DFT results

[r²SCAN+rVV10] SrInAs in Pnma: average Bader volume of Sr = 20.8 Å^3, average Bader volume of In = 27.7 Å^3, average Bader volume of As = 38.4 Å^3
[r²SCAN] Np₃Si₂ in P4/mbm: average Bader volume of Np = 24.6 Å^3, average Bader volume of Si = 23.1 Å^3
[r²SCAN] Ca3Pd3Ag in Cmcm: average Bader volume of Ca = 14.7 Å^3, average Bader volume of Pd = 29.3 Å^3, average Bader volume of Ag = 25.2 Å^3
[r²SCAN] LaRhAl₄ in Pmma: average Bader volume of La = 23.1 Å^3, average Bader volume of Rh = 35.6 Å^3, average Bader volume of Al = 14.0 Å^3
[r²SCAN] RbGdF₄ in P4/mmm: average Bader volume of Rb = 24.3 Å^3, average Bader volume of Gd = 14.3 Å^3, average Bader volume of F = 14.8 Å^3
[r²SCAN] LiLa(CN₂)₂ in P2₁/m: average Bader volume of Li = 3.3 Å^3, average Bader volume of La = 18.9 Å^3, average Bader volume of C = 6.6 Å^3, average Bader volume of N = 16.7 Å^3
[r²SCAN] Hf₂Mn₄Al₃C₃ in C2/c: average Bader volume of Hf = 13.4 Å^3, average Bader volume of Mn = 11.8 Å^3, average Bader volume of Al = 14.7 Å^3, average Bader volume of C = 10.6 Å^3
[r²SCAN] Sc₄CoNi₃ in P4/mmm: average Bader volume of Sc = 10.8 Å^3, average Bader volume of Co = 20.4 Å^3, average Bader volume of Ni = 20.4 Å^3
[r²SCAN] Ce₂Fe₁₂Co₅ in R3̄m: average Bader volume of Ce = 19.0 Å^3, average Bader volume of Fe = 13.1 Å^3, average Bader volume of Co = 12.7 Å^3
[r²SCAN+rVV10] AuInBi in C2/m: average Bader volume of Au = 26.3 Å^3, average Bader volume of In = 20.9 Å^3, average Bader volume of Bi = 30.4 Å^3
[r²SCAN] V₆Ga₇ in Cm: average Bader volume of V = 12.0 Å^3, average Bader volume of Ga = 16.7 Å^3
[r²SCAN+U+rVV10] Rb₃Ag₂FeCl₉ in P3̄m1: average Bader volume of Rb = 27.8 Å^3, average Bader volume of Ag = 16.4 Å^3, average Bader volume of Fe = 9.2 Å^3, average Bader volume of Cl = 28.8 Å^3
[r²SCAN] Ca₂MgSi₂ in P4/mbm: average Bader volume of Ca = 14.8 Å^3, average Bader volume of Mg = 13.6 Å^3, average Bader volume of Si = 37.1 Å^3
[r²SCAN] IrAs3O9 in P-1: average Bader volume of Ir = 13.4 Å^3, average Bader volume of As = 8.1 Å^3, average Bader volume of O = 15.9 Å^3
[r²SCAN] Hf3RhZn2 in P4/mmm: average Bader volume of Hf = 15.4 Å^3, average Bader volume of Rh = 21.9 Å^3, average Bader volume of Zn = 18.5 Å^3
[r²SCAN] ordered CoIn₀.₅Ga₀.₅ in P4/mmm: average Bader volume of Co = 12.9 Å^3, average Bader volume of In = 15.9 Å^3, average Bader volume of Ga = 12.3 Å^3
[r²SCAN] Zr₂TaZn in P4/mmm: average Bader volume of Zr = 16.7 Å^3, average Bader volume of Ta = 24.0 Å^3, average Bader volume of Zn = 20.4 Å^3
[r²SCAN+U] Rb2ScNp3O12 in C2/m: average Bader volume of Rb = 31.7 Å^3, average Bader volume of Sc = 8.3 Å^3, average Bader volume of Np = 13.8 Å^3, average Bader volume of O = 16.9 Å^3
[r²SCAN] Nb₆PtCu in Pm3̄: average Bader volume of Nb = 16.1 Å^3, average Bader volume of Pt = 22.9 Å^3, average Bader volume of Cu = 16.3 Å^3
[r²SCAN] CaAgVO4 in P21/m: average Bader volume of Ag = 23.4 Å^3, average Bader volume of Ca = 13.0 Å^3, average Bader volume of V = 7.4 Å^3, average Bader volume of O = 16.6 Å^3
[r²SCAN] SmRhIn in P6̄2m: average Bader volume of Sm = 18.9 Å^3, average Bader volume of Rh = 24.6 Å^3, average Bader volume of In = 22.0 Å^3
[r²SCAN] Ti₄Rh₅Cu in P4/mmm: average Bader volume of Ti = 9.3 Å^3, average Bader volume of Rh = 18.9 Å^3, average Bader volume of Cu = 11.6 Å^3
[r²SCAN] Hg₂(CN₂)Cl₂ in P2₁/c: average Bader volume of Hg = 21.8 Å^3, average Bader volume of C = 6.9 Å^3, average Bader volume of N = 16.4 Å^3, average Bader volume of Cl = 29.3 Å^3
[r²SCAN] La₃FeSi₃ in C2/m: average Bader volume of La = 24.7 Å^3, average Bader volume of Fe = 16.3 Å^3, average Bader volume of Si = 25.3 Å^3